Calculations on GaNb2O5 (P21/m) with DFT-r2SCAN yield a magnetic moment per atom of 0.00 μB/atom.
Calculations on AgMn<sub>2</sub>SbTe<sub>4</sub> (I-42m) with DFT-PBEsol (remark: not the ground state) yield a magnetic moment per atom of 1.23 μB/atom.
With DFT-r2SCAN, we obtain for Tl<sub>2</sub>CuPu<sub>3</sub>O<sub>12</sub> (C2/m) a magnetic moment per atom of 0.00 μB/atom.
With DFT-r2SCAN, we obtain for Ra2HgF8 (Immm) a magnetic moment per atom of 0.06 μB/atom.
Calculations on Zr<sub>2</sub>FeRu<sub>5</sub>B<sub>2</sub> (P4/mbm) with DFT-r2SCAN yield a magnetic moment per atom of 0.00 μB/atom.
Calculations on ZrCrAs<sub>2</sub> (P-3m1) with DFT-r2SCAN yield a magnetic moment per atom of 0.00 μB/atom.
Calculations on Nd2NI3 (C2/m) with vdW-DF-cx (remark: 4f moments left out) yield a magnetic moment per atom of 0.00 μB/atom.
Calculations on CrNiRh2 (P4/mmm) with DFT-r2SCAN yield a magnetic moment per atom of 0.19 μB/atom.
With HSE12s, we obtain for Ca<sub>2</sub>Eu<sub>2</sub>As<sub>2</sub>O (I4/mmm) (superlattice with 1/1 periodicity) a magnetic moment per atom of 2.00 μB/atom.
Calculations on Re<sub>4</sub>Os<sub>2</sub>Ir (P2<sub>1</sub>/m) with DFT-r2SCAN yield a magnetic moment per atom of 0.00 μB/atom.
Calculations on La<sub>2</sub>ZnBi<sub>4</sub> (P-4m2) with r2SCAN+rVV10 yield a magnetic moment per atom of 0.00 μB/atom.
With vdW-DF2, we obtain for CuCd(SeO<sub>3</sub>)<sub>2</sub> (P2<sub>1</sub>/c) (remark: in its own antiferromagnetic order) a magnetic moment per atom of 0.00 μB/atom.
Calculations on ScTa<sub>3</sub>Fe<sub>8</sub> (R3m) with DFT-r2SCAN yield a magnetic moment per atom of 1.28 μB/atom.
With r2SCAN+rVV10, we obtain for K<sub>2</sub>TlNpS<sub>4</sub> (P2/m) a magnetic moment per atom of 0.00 μB/atom.
With DFT (LDA), we obtain for BaNi2Sn2O7 (I4/mmm) (remark: not the ground state) a magnetic moment per atom of 0.30 μB/atom.
Calculations on the (11-20) surface of Co3AgCu2 (P3m1) (5.1 Å film) with DFT-PBEsol yield a magnetic moment per atom of 0.87 μB/atom.
With DFT-r2SCAN, we obtain for ReN (P63/mmc) a magnetic moment per atom of 0.00 μB/atom.
With DFT-PBEsol, we obtain for Cr<sub>3</sub>GaC<sub>2</sub> (P6<sub>3</sub>/mmc) a magnetic moment per atom of 0.24 μB/atom.
Calculations on Ta4Mo3Cr (P4/mmm) with DFT-r2SCAN yield a magnetic moment per atom of 0.09 μB/atom.
Calculations on MnRh2Al3 (P4/mmm) (+1.5% biaxial strain in the (001) plane, other dimensions held) with DFT-HSE06 yield a magnetic moment per atom of 0.54 μB/atom.
With DFT-r2SCAN, we obtain for La<sub>3</sub>IrCd<sub>3</sub> (R-3) a magnetic moment per atom of 0.00 μB/atom.
Calculations on Mn<sub>3</sub>FeCo<sub>4</sub> (P4/mmm) with DFT-r2SCAN yield a magnetic moment per atom of 2.14 μB/atom.
Calculations on AgTlMnTe2 (F222) (at 1.5 GPa) with DFT-PBEsol yield a magnetic moment per atom of 0.00 μB/atom.
With r2SCAN+rVV10, we obtain for ordered Cd<sub>0.5</sub>Zn<sub>0.5</sub>S (I-42d) a magnetic moment per atom of 0.00 μB/atom.